Calculated properties

DFT (r2SCAN) run on tetragonal Ti₃Fe₂Rh in P4/mmm finished: main component Vzz of the EFG tensor at Fe = 0.88 ×10²¹ V/m², η of the EFG at Fe = 0.00, main component Vzz of the EFG tensor at Rh = -0.21 ×10²¹ V/m², η of the EFG at Rh = 0.00
DFT (r2SCAN) run on orthorhombic Mg₆Au₅ in Immm finished: computed electronic band gap Eg with SOC included = 0.00 eV
r2SCAN + spin-orbit coupling run on calcite-type sodium nitrate, n-type conduction finished: S (600 K, doping 1e+18 cm⁻³) = -712 μV/K, S (600 K, doping 1e+19 cm⁻³) = -514 μV/K, S (600 K, doping 1e+20 cm⁻³) = -317 μV/K, S (600 K, doping 1e+21 cm⁻³) = -134 μV/K
DFT (r2SCAN) run on rhombohedral BaSn₃ in R3̄m finished: interband contribution to ε2 at 3 eV = 12, interband contribution to ε2 at 5 eV = 5.6
DFT (r2SCAN) run on tetragonal KSrHfTaN₄ in P4/nmm finished: volume per atom = 16.8 A^3/atom
hybrid DFT (HSE06) run on orthorhombic BaSr₃O₄ in Cmmm finished: ε∞ = 3.46, refraction index = 1.86, refractive index anisotropy (Δn) = 0.001, sub-bandgap reflectance = 0.091, electronic contribution to the polarizability = 15.7 Å³ per formula unit
r2SCAN+rVV10 run on trigonal AgScS₂ in P3m1 finished: average sound velocity vm = 2.16 km s⁻¹, maximum sound velocity over all directions = 5.43 km s⁻¹, speed of the slowest acoustic mode in its slowest direction = 1.22 km s⁻¹, polycrystalline specific acoustic impedance ρv_L = 21.0 MRayl, κ_min (Cahill, 300 K) = 0.60 W/m-K
DFT (r2SCAN) run on tetragonal YbFeNiGe₂ in I4̄m2 finished: Drude plasma frequency = 2.10 eV, square root of the mean-square Fermi velocity = 1.70 ×10⁵ m/s, interconnect figure of merit ρλ = 21.0 ×10⁻¹⁶ Ω m², lowest Drude plasma frequency = 1.86 eV, largest principal value of ωp = 2.21 eV, resistivity–mean free path product along the best axis = 19.3 ×10⁻¹⁶ Ω m²